First-principles data

Task: estimate the r2SCAN+U+rVV10 result for MnAg2K3Br9 (space group P-3m1).
Answer: magnetic moment 0.0 μB per atom

Task: estimate the r2SCAN meta-GGA result for ErCoSi2 (space group Cmcm).
Answer: magnetic moment 0.7 μB per atom

Q: What does r2SCAN meta-GGA give for CdHgZn2S4 (space group Cm) (at 4 GPa)?
A: The lowest optical phonon at the zone centre (negative if imaginary) is 17.18 cm⁻¹.

Q: What does r2SCAN meta-GGA give for ordered Zr0.875Ti0.125Si (space group Cm)?
A: The mean distance from the Ti site to its 7 nearest neighbours is 2.732 Å.

Q: What does r2SCAN+rVV10 shifted to the HSE06 gap give for C11H12F6 (space group P-1)?
A: The refractive index at long wavelengths is 1.59, the electronic permittivity is 2.51, the refractive index at 589 nm is 1.60, the birefringence at long wavelengths is 0.144, the birefringence at 589 nm is 0.159 and the Abbe number is 42.

Q: What does r2SCAN meta-GGA give for NaMg2InF8 (space group Cmmm)?
A: The mean Bader basin volume (Na) is 7.4 Å³, the mean Bader basin volume (Mg) is 4.7 Å³, the mean Bader basin volume (In) is 11.0 Å³ and the mean Bader basin volume (F) is 15.1 Å³.

Q: What does r2SCAN+rVV10 give for the tetragonal YSi2(001)/stannite-type Ag2ZnSnS4(001) interface (remark: this method failed a lab check: work of separation)?
A: The work of separation is 1.08 J/m².

Task: estimate the r2SCAN meta-GGA result for AlPdCa2O6 (space group P21/c).
Answer: interband ε2 (0.5 eV) 4.5, interband ε2 (0.75 eV) 2.9, interband ε2 (1 eV) 1.7, interband ε2 (1.25 eV) 1.0, interband ε2 (1.5 eV) 0.67 and interband ε2 (2 eV) 0.55

Task: estimate the r2SCAN+rVV10 result for the orthorhombic CuSe2(010)/cubic BaSnO3(110) interface.
Answer: shortest distance across 1.82 Å and interface dipole 0.29 eV

Q: What does r2SCAN meta-GGA give for the nickel 2p core state in Ni2B (space group I4/mcm) (reference: NiAl, in space group 221)?
A: The binding energy from the Fermi level is 852.63 eV, the binding energy shift is -0.17 eV, the initial state part of the shift is 0.08 eV and the screening part of the shift is -0.25 eV.

Task: estimate the r2SCAN+U result for W2Fe2O9 (space group Cmc21).
Answer: density 5.66 g/cm³

Q: What does r2SCAN meta-GGA give for GaSc2B2 (space group Cmmm)?
A: The mean Bader charge (Sc) is 1.51 e, the mean Bader charge (Ga) is -0.91 e and the mean Bader charge (B) is -1.05 e.

Q: What does r2SCAN+SOC give for conduction-band electrons in SnZrCa2O6 (space group R3)?
A: The Seebeck coefficient at 600 K (doping 1e+18 per cm³) is -652 μV/K, the Seebeck coefficient at 600 K (doping 1e+19 per cm³) is -454 μV/K, the Seebeck coefficient at 600 K (doping 1e+20 per cm³) is -261 μV/K and the Seebeck coefficient at 600 K (doping 1e+21 per cm³) is -103 μV/K.

Task: estimate the r2SCAN+SOC result for VMnTlF6 (space group C2).
Answer: orbital moments (spins along b, V) -0.040 μB

Task: estimate the HSE06 hybrid DFT result for AlSr2SbO6 (space group I4/m).
Answer: calculated least direct gap 4.27 eV

Task: estimate the r2SCAN+rVV10 result for AuTlCl3 (space group C2/m).
Answer: energy above hull 25 meV/atom, cohesive energy 2.80 eV/atom, density 6.20 g/cm³ and formation energy with spin-orbit coupling -0.737 eV/atom

Task: estimate the r2SCAN meta-GGA result for Eu2SmLiO4 (space group Pnma).
Answer: bulk over shear modulus 1.64, longitudinal sound speed 4.90 km/s, transverse sound speed 2.84 km/s, mean sound speed 3.15 km/s, Debye temperature 387 K and minimum lattice thermal conductivity 1.0 W/(m K)

Q: What does HSE06 hybrid DFT give for Bi3PtBa (010) (space group Pmn21) (slab thickness = 19.6 Å)?
A: The work function is 3.2 eV.

Q: What does r2SCAN+rVV10 shifted to the HSE06 gap give for Na2KPSe4 (space group P-421c)?
A: The calculated onset above band gap is 0.92 eV, the onset of direct absorption at 10 per μm is 4.05 eV, the direct absorption at 589 nm is 0.00 per μm and the efficiency of an ideal solar cell 0.5 μm thick by direct absorption is 3.5 %.

Task: estimate the r2SCAN+SOC result for holes in X2-Lu2SiO5 (space group C2/c).
Answer: Seebeck coefficient at 600 K (doping 1e+18 per cm³) 755 μV/K, Seebeck coefficient at 600 K (doping 1e+19 per cm³) 556 μV/K, Seebeck coefficient at 600 K (doping 1e+20 per cm³) 357 μV/K and Seebeck coefficient at 600 K (doping 1e+21 per cm³) 147 μV/K

Task: estimate the r2SCAN+U result for MnBi3O6 (space group Cmc21).
Answer: field gradient Vzz (Mn) 2.24 ×10²¹ V/m², field gradient's asymmetry (Mn) 0.02, quadrupole coupling size (Mn) 17.9 MHz and highest NQR line (Mn) 5.36 MHz

Q: What does r2SCAN+rVV10 give for C18H6F18N2 (space group P-1)?
A: The electrons per atom (filled shells, C 2p) is 2.2, the band centre from the valence band top (filled shells, C 2p) is -5.71 eV, the electrons per atom (filled shells, H 1s) is 0.7, the band centre from the valence band top (filled shells, H 1s) is -5.56 eV, the electrons per atom (filled shells, N 2p) is 3.6 and the band centre from the valence band top (filled shells, N 2p) is -3.09 eV.

Q: What does TASK give for Sn2AlMgBa (space group I-4m2) (applied [001]–[100] shear of +2.25%)?
A: The density of states within about 0.2 eV of the Fermi level is 0.346 states/eV per atom.

Q: What does r2SCAN meta-GGA give for BaReAsO7 (space group P21)?
A: The calculated band gap is 4.4 eV.